Simulation summary

VASP (PBE+U) run on mercury in a 1000 nm film of Ga19In17N36 with a doping density of 3×10^16 cm^-3 finished: trap energy measured from the top of the valence band = 0.7167 eV, open-circuit voltage Voc = 1.34 V